Calculated properties

Task: estimate the Meep, on r2SCAN result for GdTaB4 (space group P6/mmm).
Answer: wire-grid extinction ratio at 365 nm 28.6 dB and wire-grid transmittance at 365 nm 65 %